DFT results

## C15H13N5O (P-1)
r2SCAN+SOC results
energy separation of the spin-split valence bands: 0.00 meV
linear-in-k valence-band spin-splitting parameter: 0.00 eV Å
conduction-band spin splitting: 0.00 meV
coefficient α of the linear-in-k spin splitting in the conduction band: 0.00 eV Å

## two-layer Sr2CuO2Br2 slab
r2SCAN+rVV10 results
remark: this method failed a lab check: normal stiffness
k_n: 37.1 GPa/nm

## Ta4W3Ru (C2/m)
MACE-MPA-0 (machine-learned potential) results
v_t (polycrystal): 2.618 km s⁻¹
elastic Debye temperature θ_D: 340.9 K

## Cr2MgGe4O12 (C2)
r2SCAN+U results
formation enthalpy: -2.12 eV/atom

## ZnPb3STe3(0 1 0) slab (Amm2), slab thickness = 11.8 Å
HSE06 hybrid DFT results
surface energy per unit area: 0.19 J/m^2

## open-framework Si (Si24), +1.6% [010] uniaxial strain
GFN1-xTB (tight binding) results
lowest optical phonon frequency at Γ (imaginary shown as negative): 47.43 1/cm

## IrTaSi (Pnma), mobile holes (h⁺)
HSE06+SOC results
peak τ-scaled power factor σS²/τ at 300 K: 0.0024 ×10¹⁰ W/(m K² s)
peak τ-scaled power factor σS²/τ at 600 K: 0.0043 ×10¹⁰ W/(m K² s)
peak τ-scaled power factor σS²/τ at 900 K: 0.013 ×10¹⁰ W/(m K² s)

## GaCu2AuHf4 (R-3m)
DFT (PBEsol) results
remark: without LO-TO splitting
top zone-centre optical mode: 200 1/cm

## C24H23NO5S (P1)
r2SCAN+rVV10 results
hole effective mass at 2° from [110]: 6.9 m_0

## Ga8As7P (F-43m), Mg on Ga's site, site 16e at 0.62 0.62 0.62
r2SCAN with HSE06 band edges results
(0/−1) thermodynamic transition level above the valence band edge: 0.03 eV
(0/−1) thermodynamic transition level below the conduction band edge: 1.46 eV

## Cd4Hg2S3Se3 (P3m1)
HSE06 hybrid DFT results
electron effective mass m*: 0.10 m_0

## V2MoGe2 (P4/mbm)
PET-OMAD-S (machine-learned potential) results
G_H: 72.44 GPa
VRH Young's modulus: 191.5 GPa
single-crystal elastic constant C11: 254.6 GPa
single-crystal elastic constant C12: 184.1 GPa
single-crystal elastic constant C13: 131.2 GPa
single-crystal elastic constant C33: 226.5 GPa